* a-Al32.5Mg10.8O51N5.7: r2SCAN with HSE06's shift (remark: a learned potential made the glass) calculated Tauc gap 4.705 eV, refractive index at 633 nm 1.714
* K3Tl2AcO6 [C2/m]: r2SCAN shifted to the HSE06 gap refractive index at 589 nm (at 27° from c) 2.07, refractive index at 589 nm (along b) 2.22, refractive index at 589 nm (at 45° from a) 2.23
* CaNi2Sb2 [I4/mmm]: DFT-r2SCAN absorption of a small sphere in water (400 to 700 nm) 20 μm²/μm³, absorption of a small sphere in water (700 to 1350 nm) 9.1 μm²/μm³
* Sr6IrIn2 [P2_1/c]: DFT-r2SCAN highest NQR line (In) 15.5 MHz
* B3N2P [C222], at 3 GPa: GFN1-xTB (tight binding) volume 7.7 Å³ per atom
* a-Y2O3, palladium at the yttrium position: DFT-HSE06 (remark: this method missed its lab check; a learned potential made the glass) standard deviation over sites of the vertical level above valence band (charge +1 to 0) 0.52 eV, standard deviation over sites of the vertical level above valence band (charge 0 to -1) 0.83 eV, standard deviation over sites of the vertical level above valence band (charge -1 to 0) 0.36 eV, standard deviation over sites of the vertical level above valence band (charge -1 to -2) 0.17 eV, standard deviation over sites of the vertical level above valence band (charge -2 to -1) 0.31 eV, standard deviation over sites of the vertical level above valence band (charge -3 to -2) 0.20 eV
* Rb3Re2O8 [R-3m]: DFT-r2SCAN calculated whole band gap of the insulating spin 4.82 eV
* Ta3Fe5B2 [P4/mbm]: DFT-r2SCAN magnetisation 0.038 T, spin polarisation at Fermi level 9 %